Computed values

BLYP predicts that NbV₂MoS₆ (space group R3, No. 146) (remark: doubtful: it relaxed to a cell whose proportions differ from the given one's by over 8%; another spin order may be lower) has a total magnetic moment of 2.63 μB/formula unit.
r2SCAN+rVV10 gives Ba₆As₃S (space group P2₁/c, No. 14) a magnetic moment of 0.96 μB/formula unit.
r²SCAN predicts that CaPr₂YZn₂ (space group P2₁/m, No. 11) (remark: 4f moments left out) has a total magnetic moment per formula unit of 0.00 μB.
r²SCAN predicts that Na₃C₆S (space group Pmmn, No. 59) has a total magnetic moment per formula unit of 0.00 μB.
r2SCAN+rVV10 predicts that CsSrP (space group P4/nmm, No. 129) has a net magnetic moment of 0.00 μB per formula unit.
r²SCAN predicts that CoCuAl₂ (space group P4mm, No. 99) (remark: another spin order may be lower) has a total magnetic moment of 0.89 μB/formula unit.
r²SCAN gives Ni₂ZrS₄ (space group I4₁/a, No. 88) a net moment of 0.00 μB/formula unit.
r²SCAN gives Gd₂W₂O₉ (space group P2₁/c, No. 14) (remark: the magnetic order is undecided) a total spin moment of 0.00 μB per formula unit.